Crystal & Space group & Functional & 2p orbital population per O atom (occupied states) & Occupied O 2p band centre relative to E$_{F}$ [eV] \\
\hline
Ba$_{2}$Pr$_{2}$Co$_{4}$O$_{11}$ & P2/m, no. 10 & r2SCAN+U & 5.1 & -3.10 \\